Formula & Symmetry & Case & Functional & Result \\
\hline
Mg$_x$Zn$_{1-x}$Se (x = 0.378) & F$\bar{4}$3m & random solid solution & r2SCAN+rVV10 & mixing enthalpy 13.1 meV/atom; symmetric Margules parameter W 0.112 eV per shared site; ρ 4.50 g/cm^3; relative excess volume V^E/V$_{Vegard}$ 0.0 % \\
Pt0.857Hf0.143Se2 & P-3m1 & random alloy & r2SCAN+rVV10 & mixing enthalpy 30.6 meV/atom; symmetric Margules parameter W 0.751 eV per shared site; total spin moment per atom 0.00 μB per atom; ρ 8.64 g/cm^3; relative excess volume V^E/V$_{Vegard}$ 3.4 % \\
Ni$_2$Si$_{0.75}$Ge$_{0.25}$O$_4$ & Fd$\bar{3}$m & random solid solution & r2SCAN+U & mixing enthalpy 1.4 meV/atom; symmetric Margules parameter W 0.052 eV per shared site; total spin moment per atom 0.00 μB per atom; ρ 5.51 g/cm^3; relative excess volume V^E/V$_{Vegard}$ 0.0 % \\
Co$_x$Mg$_{1-x}$CrO$_4$ (x = 0.25) & Cmcm & random solid solution & r2SCAN+U & mixing enthalpy 0.1 meV/atom; symmetric Margules parameter W 0.003 eV per shared site; total spin moment per atom 0.00 μB per atom; ρ 3.43 g/cm^3; relative excess volume V^E/V$_{Vegard}$ -0.1 % \\